Crystal & Symmetry & Method & Remark & Result \\
\hline
Pd$_2$AgSn$_2$ & P$\bar{3}$m1, #164 & r2SCAN meta-GGA & - & convex hull distance ΔE$_{hull}$ 40 meV atom⁻¹; atomisation energy per atom 3.88 eV/atom; Fermi-level density of states 0.28 per eV per atom; γ$_{band}$ 3.35 mJ/(mol K²); crystal density 9.42 g/cm3; formation energy E$_f$ calculated with spin–orbit coupling (SOC) -0.357 eV/atom \\
69.3SnO$_2$–30.7In$_2$O$_3$ glass (mol%) & - & r2SCAN+rVV10 & a learned potential made the glass & vibrational contribution to the entropy at room temperature 2.50 k_B per atom; E$_{ZPE}$ 65.2 meV atom⁻¹ \\